WLa2BaO7 [No. 14]
functional: HSE06
calculated minimum vertical gap between the valence and conduction bands: 4.46 eV
calculated fundamental gap including spin–orbit effects: 4.40 eV
calculated minimum direct band gap with spin-orbit coupling: 4.41 eV

BaCaTi2O6 [Pmm2]
functional: GW (G₀W₀@PBE)
calculated lowest direct bandgap: 4.193 eV

SrUO3 [Pnma]
functional: r²SCAN+U shifted to the HSE06 gap
calculated blueshift of the absorption onset from the bandgap: 0.46 eV
direct optical absorption onset E_onset at 10 μm⁻¹: 3.42 eV
linear absorption coefficient (direct transitions, 589 nm): 0.00 per μm
ideal solar cell efficiency for a 0.5 μm thick absorber with direct absorption only: 6.2 %

Zr4AuGe [P4/mcc]
functional: r²SCAN
volume: 21 Å³/atom